First-principles data

Formula  Space group  Theory  Remark  Result
Cs24Pr8ScSb15O48  #156  DFT-r2SCAN  -  volume of the unit cell (96 atoms) 2249 Å³
Nb8NiRu3  #12  SG4  -  unit cell volume 384.8 Å³; number of atoms in the cell 24
AgFeMnO4  Imma  DFT-PBE  not the ground state  unit cell volume (Z = 4) 326.5 Å³; volume per atom 11.66 Å³
SmMg2Cu9  #194  DFT-r2SCAN  -  cell volume V (24 atoms) 345.4 Å³
HfPtO4  #109  SG4  -  unit-cell volume (Z = 4) 279.9 Å³
LaAgO  P4/nmm  MACE-MPA-0 (machine-learned potential)  -  unit cell volume (Z = 2) 127.7 Å³
CuCo2IO6  R3  DFT-r2SCAN  -  volume of the conventional unit cell (hexagonal axes) 324.1 Å³; number of atoms in the cell 30
AlSb  #186  r²SCAN+rVV10  -  cell volume V (12 atoms) 350.0 Å³; volume per atom 29.17 Å³